Computed values

monoclinic LaScGeO₅ (C2/c) by r2SCAN meta-GGA -> lattice constant a 6.872 Å, lattice constant b 9.302 Å, lattice constant c 7.276 Å, density 5.170 g/cm³, mean distance to the nearest neighbour 1.879 Å, β of the conventional cell 111.6 °
rhombohedral MgAl₂TiO₆ (R3), lithium on the magnesium site (LiMg), Δμ at the growth limit of lowest defect ΔHf by r2SCAN with HSE06 band edges (remark: further charges may be stable) -> formation energy with Fermi level in mid gap 0.63 eV
tetragonal CdGa₂Se₄ (cadmium selenogallate) (P4̄2m), same cell size and shape as CdGa₂S₄ by r2SCAN meta-GGA -> lowest optical phonon at the zone centre (negative if imaginary) 50.68 cm⁻¹, mean electronic relative permittivity 6.938, long-wavelength refractive index (mean over directions) 2.634, birefringence (extraordinary less ordinary index) -0.032; vs experiment: unstrained CdGa2Se4 (I-4): electronic permittivity 6.7 (in the basal plane)
hexagonal Gd₃CuGeS₇ (P6₃) by r2SCAN meta-GGA -> bulk over shear modulus 1.97, longitudinal sound speed 4.56 km/s, transverse sound speed 2.51 km/s, mean sound speed 2.80 km/s, Debye temperature 303 K, minimum lattice thermal conductivity 0.70 W/(m K)